{"compound": "Zr2CoNi3Ge3", "space_group": "Amm2", "method": "DFT-PBEsol", "volume of the conventional unit cell (Z = 2) [Å³]": 250.6, "volume per atom [Å³]": 13.92}
{"compound": "C8H9BrN2O3", "space_group": "P-1", "method": "rVV10", "unit-cell volume (Z = 2) [Å³]": 482.0}
{"compound": "La4Ni2ZrTiO12", "space_group": "P-1", "method": "r²SCAN+U", "volume of the unit cell [Å³]": 254.2, "number of atoms in the cell": 20}
{"compound": "In2GaAs2Sb", "space_group": "P3m1", "method": "PET-MAD-S 1.6 (machine-learned potential)", "unit cell volume [Å³]": 171.8, "number of formula units Z": 1}
{"compound": "TaRuCu2", "space_group": "Pmmn", "method": "DFT (r2SCAN)", "unit cell volume (Z = 2) [Å³]": 109.1}
{"compound": "AgMgPtO4", "space_group": "Imma", "method": "DFT (r2SCAN)", "volume of the conventional unit cell (Z = 4) [Å³]": 343.8}
{"compound": "FeSiB", "space_group": "C2/m", "method": "DFT (r2SCAN)", "unit cell volume [Å³]": 119.8, "number of formula units Z": 4, "volume per atom [Å³]": 9.980}
{"compound": "CsAlO(TeO3)", "space_group": "Cmc21", "method": "DFT (r2SCAN)", "volume of the unit cell [Å³]": 520.2, "number of atoms in the cell": 28}